Simulation summary

formula	symmetry	case	measured	theory	remark	result
BaBPO5	P3221	at 300 K	-	DFT (r2SCAN)	-	lattice thermal conductivity (a) 1.6 W/(m K); lattice thermal conductivity (b) 1.6 W/(m K); lattice thermal conductivity (c) 4.7 W/(m K)
orthorhombic ruthenium ditelluride	-	fluorine replacing tellurium, in the growth that favours it most	-	r2SCAN with HSE06 band edges	-	formation energy with Fermi level at valence band top (charge +1) 2.06 eV; formation energy with Fermi level at valence band top (charge 0) 2.20 eV; formation energy with Fermi level at valence band top (charge -1) 2.58 eV; formation energy with Fermi level at valence band top (charge -2) 3.73 eV; formation energy with Fermi level at valence band top (charge -3) 5.22 eV
CrGa2La3O9	P-3m1, trigonal	-	-	r2SCAN+U shifted to the HSE06 gap	-	refractive index at long wavelengths 2.14; electronic permittivity 4.57; refractive index at 589 nm 2.19; birefringence at long wavelengths 0.001; birefringence at 589 nm 0.001; Abbe number 34
CdS (cadmium sulfide)	P6_3mc, hexagonal	-	CdS (hexagonal, P63mc): density 4.8 g/cm³	DFT (PBEsol)	-	density 4.835 g/cm³; mean distance to the nearest neighbour 2.525 Å; lattice constant a 4.127 Å; lattice constant c 13.46 Å; mean distance from the Cd site to its 4 nearest neighbours 2.526 Å
Au2CuF8	P2_1/c, monoclinic	at 300 K	-	DFT (r2SCAN)	-	median speed (heat carriers along the best direction) 1.3 km/s; median lifetime (heat carriers along the best direction) 7.4 ps
La2Cu3Ga	Fmmm	-	-	DFT (r2SCAN)	-	unscreened plasma energy of free electrons 3.25 eV; least unscreened plasma energy over polarisations 2.46 eV; lowest plasmon 12.20 eV; plasmonic quality −ε1/ε2 at 633 nm 1.2; sunlight absorbed by an opaque piece 34 %; daylight through a 10 nm film 43 %
ordered HgS0.5Se0.5	Pmn2_1, orthorhombic	-	-	DFT (PBEsol)	metallic, and in good metals electrons carry most of the heat; the lattice part leaves out scattering by electrons, so may be too high	lowest optical phonon at the zone centre (negative if imaginary) 19.30 cm⁻¹; mean lattice thermal conductivity at 300 K 0.985 W/(m K); mean lattice thermal conductivity at 300 K with a single isotope of each element 0.987 W/(m K)
Co2Ni8Zn	C2/m, monoclinic	-	-	DFT (r2SCAN)	-	quadrupole coupling size (Zn) 0.385 MHz; highest NQR line (Zn) 0.110 MHz